Calculated properties

r²SCAN gives LaPd2PtP in P4/nmm a CIELAB lightness of 73, a CIELAB a* (+ red, − green) of -1, a color parameter b* of -5 and a C* value in CIELAB color space of 5.
r²SCAN gives V3Mo7 in C2/m a CIELAB lightness of 81, a CIELAB a* (+ red, − green) of -1, a color parameter b* of 2 and a C* value in CIELAB color space of 2.
r²SCAN gives MgIn2Ga6 in P6/mmm a CIELAB lightness of 89, a CIELAB a* (+ red, − green) of 3, a color parameter b* of -2 and a C* value in CIELAB color space of 3.
r²SCAN predicts that CuZn2 in Cmcm has a CIELAB lightness of 77, a CIELAB a* (+ red, − green) of 2, a color parameter b* of -10 and a C* value in CIELAB color space of 11.